DFT results

SrGaSi (Pmmm, #47) by MACE-MPA-0 (machine-learned potential) -> cell volume 144.3 Å³, number of formula units Z 2, volume per atom 24.05 Å³
Ag₃In₂GaTe₆ (C2, #5) by GGA-PBEsol -> cell volume 766.4 Å³, number of formula units Z 2
Ag₂₄BiO₄(PO₄)₇ (I23, #197) by r²SCANh -> cell volume (Z = 2) 1773 Å³
CsOH (Cmc21) by r²SCAN+rVV10 -> cell volume 213.8 Å³, number of formula units Z 4, volume per atom 17.82 Å³
HfTa₃C₂ (Pm, #6) by r²SCAN -> cell volume 85.92 Å³, number of atoms in the cell 6
CaCo₂P₂ (P3̄m1, #164) by r²SCAN -> cell volume (Z = 1) 77.85 Å³
RbO3 (P21/c) by r²SCAN -> cell volume 283.0 Å³, number of atoms in the cell 16
CuAu-ordered Ga₂AsP (P4̄m2, #115) by rSCAN -> cell volume (4 atoms) 86.74 Å³
Bi₈Te₃ (R3̄m, #166) by optB86b-vdW -> cell volume (hexagonal axes) 1155 Å³, number of atoms in the cell 33
BV₂ (P3̄m1, #164) by PET-MAD-S 1.6 (machine-learned potential) -> cell volume 34.12 Å³, number of atoms in the cell 3
Mg₂BN₂I (C2/c, #15) by SCAN+rVV10 -> cell volume 389.0 Å³, number of formula units Z 4
Pb₄S₃Te (R3̄m, #166) by PET-OMAD-S (machine-learned potential) -> cell volume (hexagonal axes, 24 atoms) 660.4 Å³
simple cubic Ge by PET-OMat-S (machine-learned potential) -> cell volume 19.74 Å³, number of atoms in the cell 1
Fe₂RhCo₂NiGa₂ (P4̄m2, #115) by HISS -> cell volume (Z = 1) 99.07 Å³, volume per atom 12.38 Å³
CaInO₆I (P312, #149) by r²SCAN -> cell volume 122.7 Å³, number of formula units Z 1
Tl2AgCuCl6 (I4/mmm) by r²SCAN+rVV10 -> cell volume (20 atoms) 472.6 Å³